HSE06+D3 predicts that C7H6N4S3 [P-1] has a volume of the unit cell (Z = 2) of 498.4 Å³.

r²SCAN predicts that ordered Cs₁.₅Rb₀.₅Se [I4̄2d] has a unit cell volume of 1164 Å³, a number of atoms in the cell of 24 and a volume per atom of 48.51 Å³.

PBEsol predicts that ordered Mg₀.₄Cd₀.₆S [Imm2] has a conventional cell volume (20 atoms) of 476.1 Å³ and a volume per atom of 23.81 Å³.

PET-OMAD-S (machine-learned potential) gives RhCuAl₄ [P3m1] a volume of the unit cell (Z = 1) of 87.69 Å³.

HSE06 predicts that HfZrO4 [Pc] has a volume of the unit cell of 139.6 Å³ and a number of atoms in the cell of 12.

optB88-vdW gives ZnBr₂ [I4₁/acd] a unit-cell volume of 2787 Å³ and a number of atoms in the cell of 96.

PET-MAD-S 1.6 (machine-learned potential) predicts that ZnGeTi₂O₆ [R3] has a cell volume (hexagonal axes) of 330.9 Å³ and a number of atoms in the cell of 30.

PBEsol predicts that HfZrSiGe [Pm] has a unit-cell volume of 139.7 Å³ and a number of formula units Z of 2.

r2SCAN+U gives Mn₆CrO₇ [P4̄m2] a conventional cell volume (28 atoms) of 363.2 Å³.

HSE06+D3 predicts that chalcopyrite BeSiSb₂ has a unit cell volume (16 atoms) of 371.8 Å³.

r2SCAN+rVV10 predicts that K₁₀Po₄Se [I4/m] has a unit cell volume (Z = 2) of 1358 Å³ and a volume per atom of 45.25 Å³.

vdW-DF3-opt2 predicts that Al₄NP₃ [P3m1] has a volume of the conventional unit cell (8 atoms) of 143.5 Å³.

r²SCAN gives Ti₄NbN₅ [I4/m] a unit-cell volume (Z = 2) of 195.7 Å³.

PET-OMAD-S (machine-learned potential) predicts that HfSi₆CGe₆ [Cm] has a unit cell volume of 529.4 Å³ and a number of atoms in the cell of 28.

r²SCAN predicts that CrHgO₂ [R3̄m] has a unit cell volume (hexagonal axes) of 159.2 Å³, a number of formula units Z of 3 and a volume per atom of 13.27 Å³.

PET-MAD-S 1.6 (machine-learned potential) gives RaNaAgSiS₄ [C2] a conventional cell volume (Z = 2) of 398.4 Å³.

PBE+U gives Ba₂LaCr₃O₉ [C2] a conventional cell volume of 371.7 Å³ and a number of atoms in the cell of 30.

r2SCAN+rVV10 gives NiCoGe₂Si₂ [R3m] a cell volume V (hexagonal axes, 18 atoms) of 245.8 Å³ and a volume per atom of 13.66 Å³.

r²SCAN gives Ba6CaNi2W3O18 [P-3m1] a cell volume V (Z = 1) of 423.6 Å³.

LDA gives Al4As3Sb [I-42m] a volume of the conventional unit cell of 378.7 Å³ and a number of formula units Z of 2.

r²SCAN predicts that lautite (CuAsS) [Pnma] has a volume of the unit cell (12 atoms) of 231.2 Å³.

PBEsol gives FeCo2Ga3 [P4/mmm] a cell volume (6 atoms) of 68.96 Å³.

HSEsol predicts that Rb₂TiTeS₂ [C2/m] has a unit cell volume of 770.4 Å³ and a number of atoms in the cell of 24.

MACE-MPA-0 (machine-learned potential) predicts that Ag₄Sn [C2/m] (remark: doubtful) has a unit-cell volume (10 atoms) of 191.4 Å³.